Computed values

When Co₄Ga (space group I4/m, tetragonal) is calculated with r²SCAN, the unit cell volume (10 atoms) is 113.9 Å³. We ran SevenNet-0 (machine-learned potential) on WVC2 (space group P-6m2) and found that its unit cell volume (Z = 1) is 39.58 Å³ and its volume per atom is 9.895 Å³. We ran PBEsol on GeSn₄S₂Te₃ (space group I4/mmm, tetragonal) and found that its unit cell volume (20 atoms) is 542.0 Å³. We ran PBEsol on PtAl₃ (space group P6₃/mmc, hexagonal) and found that its unit cell volume is 126.4 Å³ and its number of formula units Z is 2. We ran r²SCAN on Ba5AgSb3 (space group P63/mcm) and found that its unit cell volume (18 atoms) is 715.3 Å³ and its volume per atom is 39.74 Å³. We ran r²SCAN on Y₄ZrRu₂N (space group C2/c, monoclinic) and found that its unit cell volume is 679.4 Å³, its number of atoms in the cell is 32 and its volume per atom is 21.23 Å³. We ran PBEsol on Mo₂Ni₃Ag₃ (space group Pm, monoclinic) and found that its unit cell volume is 111.4 Å³ and its number of atoms in the cell is 8. We ran PBEsol on Al (aluminum) (space group I4/mmm, tetragonal) and found that its unit cell volume is 32.43 Å³ and its number of atoms in the cell is 2. We ran r²SCAN on ScTi₂N₂ (space group Immm, orthorhombic) and found that its unit cell volume (10 atoms) is 124.0 Å³ and its volume per atom is 12.40 Å³. We ran r2SCAN+rVV10 on Hg3BeSe4 (space group I-42m) and found that its unit cell volume (16 atoms) is 405.3 Å³ and its volume per atom is 25.33 Å³. When BaY₄Al₅ (space group P4/mmm, tetragonal) is calculated with r²SCAN, the unit cell volume is 254.0 Å³, the number of formula units Z is 1 and the volume per atom is 25.40 Å³. We ran r2SCANh on β-AgI (space group P63mc) and found that its unit cell volume (Z = 2) is 142.9 Å³ and its volume per atom is 35.73 Å³. We ran r²SCAN on V₄ZnGeN₂ (space group P6̄m2, hexagonal) and found that its unit cell volume is 94.24 Å³ and its number of formula units Z is 1. When YAM (yttrium aluminum monoclinic) is calculated with r2SCAN+rVV10, the unit cell volume (60 atoms) is 808.8 Å³. We ran r2SCAN+rVV10 on CoCu₅ (space group Cmmm, orthorhombic) and found that its unit cell volume (12 atoms) is 136.3 Å³. We ran N12 on VTaP₂ (space group Pmc2₁, orthorhombic) and found that its unit cell volume is 110.7 Å³ and its number of atoms in the cell is 8. We ran r²SCAN on Sr₃Y₂P₄ (space group Cmcm, orthorhombic) and found that its unit cell volume (36 atoms) is 1028 Å³. We ran r2SCAN+D3(BJ)-ATM on VRhPtZn (space group I4̄m2, tetragonal) and found that its unit cell volume (Z = 2) is 109.8 Å³ and its volume per atom is 13.72 Å³. When Pd3Au2Sn2 (space group R-3m) is calculated with r²SCAN, the unit cell volume (hexagonal axes, 21 atoms) is 374.6 Å³. We ran rev-vdW-DF2 on Al₅N₂P₃ (space group R3m, rhombohedral) and found that its unit cell volume (hexagonal axes) is 491.4 Å³, its number of formula units Z is 3 and its volume per atom is 16.38 Å³. When Y₂Sc₂AlN₅ (space group R3m, rhombohedral) is calculated with PBEsol, the unit cell volume (hexagonal axes) is 355.3 Å³ and the number of atoms in the cell is 30. We ran PBE+U on Cd₂FeGaO₅ (space group Cc, monoclinic) and found that its unit cell volume is 456.1 Å³ and its number of formula units Z is 4. When Sc4AlN5 (space group R-3m) is calculated with PET-OMAD-S (machine-learned potential), the unit cell volume (hexagonal axes) is 316.8 Å³ and the number of atoms in the cell is 30. When In₂Ga₂Te₃S (space group Cmcm, orthorhombic) is calculated with PET-OMAD-S (machine-learned potential), the unit cell volume is 869.8 Å³, the number of atoms in the cell is 32 and the volume per atom is 27.18 Å³.